Simulation summary

- Ti$_4$Cr$_2$Ge$_3$C$_3$ (space group C2/c): r2SCAN number of electrons in occupied 3d states per Ti atom 2.9, occupied Ti 3d band center relative to the Fermi level -2.82 eV, number of electrons in occupied 3d states per Cr atom 5.0, occupied Cr 3d band center relative to the Fermi level -2.72 eV, number of electrons in occupied 4s states per Ge atom 1.4, occupied Ge 4s band center relative to the Fermi level -8.96 eV
- LiLa$_2$Ge$_4$Si$_2$ (space group Cmmm): r2SCAN η$_Q$(Si) 0.75
- NiNb$_2$O$_6$ (space group P321): r²SCAN+U m$_e$* (DOS) 5.1 mₑ, effective density of states for electrons at T = 300 K 2.8e+20 per cm³, spacing of the two lowest conduction bands in the spin channel of the CBM 0.07 eV, hole mass 4.9 mₑ, m$_{dh}$* 6.0 mₑ, hole effective density of states (Nv) at 300 K 3.7e+20 per cm³
- ScZrGe$_4$ (space group F$\bar{4}$3m): r²SCAN-L ΔH$_f$ 0.0 eV per atom
- Cd2Zn2TeS3 (space group Cm): r²SCAN+D4 m$_e$* 0.15 mₑ
- SrPt$_4$P$_6$ (space group C2/c), free carriers (electrons): HSE06 + spin-orbit coupling thermopower at 900 K for a doping level of 1e+18 cm⁻³ -401 μV/K, thermopower at 900 K for a doping level of 1e+19 cm⁻³ -376 μV/K, thermopower at 900 K for a doping level of 1e+20 cm⁻³ -198 μV/K, thermopower at 900 K for a doping level of 1e+21 cm⁻³ -72 μV/K
- tetragonal LaOF: r2SCAN elastic tensor component C$_{11}$ 186 GPa, elastic tensor component C$_{12}$ 95.7 GPa, elastic tensor component C$_{13}$ 68.5 GPa, elastic tensor component C$_{33}$ 193 GPa, elastic tensor component C$_{44}$ 40.7 GPa, elastic tensor component C$_{66}$ 76.0 GPa
- Li₂ZnGeS₄ (space group Pc, #7), Si_Ge center, 1 in 8: HSE06 theoretical largest gap near E$_F$ 3.946 eV, theoretical HOMO-LUMO gap 3.946 eV [measured: undoped Li2ZnGeS4 (β, monoclinic, Pc): band gap = 3.49 eV]
- K$_3$Ag$_3$As$_2$ (space group R$\bar{3}$m), O incorporated on the As sublattice (O$_\text{As}$): r²SCAN+rVV10 with HSE06 band edges (-1/+1) CTL above the VBM 1.42 eV, (-1/+1) CTL below the CBM 0.22 eV
- 1L α-In$_2$Se$_3$ (tetrahedral In down) in contact with Ir (100): r²SCAN+rVV10 (remark: the sheet didn't stay whole) work of separation without relaxation 2.545 J m⁻², interlayer distance 2.113 Å, contact work function 5.741 eV, vacuum level shift on adding the 2D layer -0.413 eV
- cubic TlMg₃N (space group Pm3̄m): PET-OMAD-S (machine-learned potential) (remark: without LO-TO splitting) maximum zone-center phonon frequency (no LO-TO splitting) 421 cm⁻¹
- C$_{10}$H$_4$N$_2$S$_6$ (space group P$\bar{1}$): HSE06 theoretical band gap 1.1 eV
- cubic Y2O3 (space group Ia-3), F on O's site next to a vacancy of O: PBE0 (+2/+3) CTL above the VBM 3.17 eV, (+1/+2) CTL above the VBM 4.25 eV, (0/+1) CTL above the VBM 5.40 eV
- chlorapatite (Ca$_5$(PO$_4$)$_3$Cl) (space group P6$_3$/m): r2SCAN main component V$_{zz}$ of the EFG tensor at P -0.85 ×10²¹ V/m², η$_Q$(P) 0.89, main component V$_{zz}$ of the EFG tensor at Cl 1.35 ×10²¹ V/m², η$_Q$(Cl) 0.00, modulus of the chlorine nuclear quadrupole coupling e²Qq/h 2.67 MHz, max. NQR freq. (Cl) 1.33 MHz
- Ge$_5$Te$_4$Se (space group C2/m), hole carriers: HSE06 + spin-orbit coupling thermopower at 300 K for a doping level of 1e+20 cm⁻³ 76 μV/K
- TiSi$_2$ (010) [Cmcm]/tetragonal CuAlTe$_2$ (110) interface: r²SCAN+rVV10 (remark: this method failed a lab check: work of separation) work of separation W$_{sep}$ 1.41 J m⁻²
- SrCaAuAs (space group F$\bar{4}$3m): r²SCAN+rVV10 1D u$_{rms}$(Sr) at 298 K 0.107 Å, 1D u$_{rms}$(Ca) at 298 K 0.113 Å, 1D u$_{rms}$(Au) at 298 K 0.142 Å, 1D u$_{rms}$(As) at 298 K 0.105 Å
- Fr2Mg2Po3 (space group C2/m): r²SCAN+rVV10 m$_e$* 0.17 mₑ
- HfRuIrZn (space group F$\bar{4}$3m): r2SCAN plasma frequency 5.02 eV, rms band velocity at the Fermi level 4.64 ×10⁵ m/s, ρλ 9.75 ×10⁻¹⁶ Ω m²
- TiPd$_2$Zn$_3$ (space group P4mm), Ag incorporated on the Zn sublattice (Ag$_\text{Zn}$) (next to 5 Pd, 1 Ti and 8 Zn), 1/12 substitution: r2SCAN density of states N(E) averaged over approximately E$_F$ ± 0.4 eV 0.458 states/eV per atom, spin polarisation of the electronic states near the Fermi level 7.27 %, total spin moment m$_s$ of the cell 2.882 μ_B, largest local spin magnetic moment μ$_{spin}$ 0.582 μ_B
- Li$_4$Ra$_3$P$_4$ (space group Immm): r2SCAN theoretical band gap 0.7 eV
- MAX-phase Ti$_2$AlN: optB86b-vdW ΔH$_f$ -1.3 eV per atom
- YMgBi$_2$ (space group P4/nmm): r²SCAN+rVV10 Y 4d PDOS at E$_F$ (states/eV/Y atom) 0.51, Bi 6s PDOS at E$_F$ (states/eV/Bi atom) 0.021, Bi 6p PDOS at E$_F$ (states/eV/Bi atom) 0.17
- C₄H₆AgN₃ (space group I4̄2d, #122), Si_N center, site 16e at 0.12 0.72 0.23, in equilibrium with the phases into which the crystal would decompose: r²SCAN+rVV10 with HSE06 band edges energy of defect formation with the Fermi level at the gap centre 4.30 eV
- Y$_2$PtCu (space group P2$_1$/m): r2SCAN main component V$_{zz}$ of the EFG tensor at Cu -3.94 ×10²¹ V/m², η$_Q$(Cu) 0.60, modulus of the copper nuclear quadrupole coupling e²Qq/h 21.0 MHz, max. NQR freq. (Cu) 11.1 MHz
- NaTmS$_2$ (space group R$\bar{3}$m), at 600 kelvin: r2SCAN lattice thermal conductivity κ$_L$ in the a direction 2.6 W/m·K, lattice contribution to the b-axis thermal conductivity 2.6 W/m·K, phonon thermal conductivity parallel to c 1.1 W/m·K
- TiCrRuGa (space group F$\bar{4}$3m): r2SCAN magnetization 0.62 T, spin polarization ratio at the Fermi level -44 %
- FeCo5Ni12 (space group Cmmm): r2SCAN atomic volume 11 Å³ per atom
- Zn$_2$CdS$_3$(110) surface (space group Cmc2$_1$), t$_{film}$ = 11.7 Å: HSE06@PBE surface electron affinity 3.6 eV
- danburite (CaSi$_2$B$_2$O$_8$), at 600 kelvin: r2SCAN upper cut-off frequency enclosing 50% of the integrated spectral thermal conductivity κ(ω) 80 cm⁻¹, upper cut-off frequency enclosing 90% of the integrated spectral thermal conductivity κ(ω) 383 cm⁻¹
- Co$_8$Rh (space group I4/mmm): r2SCAN first-neighbor distance r(Co–Co) 2.46 Å, nearest-neighbour bond length d(Co–Rh) 2.54 Å
- RaGe2Te3Se2 (space group Fd-3m), temperature: 300: Boltzmann equation in r²SCAN+rVV10 average lattice thermal conductivity at 300 K (r2SCAN+rVV10) 0.34 W/m·K, lattice thermal conductivity along the least conductive direction at 300 K (BTE, r2SCAN) 0.34 W/m·K, κ$_{ph}$ anisotropy ratio (max/min, 300 K, r2SCAN-BTE) 1.00, average phonon linewidth-to-frequency ratio at 300 K from the Boltzmann transport equation with r2SCAN 4.81 %, ratio of coherence conductivity κ$_c$ to total lattice thermal conductivity κ$_L$ at 300 K (BTE with the r2SCAN functional) 29.03 %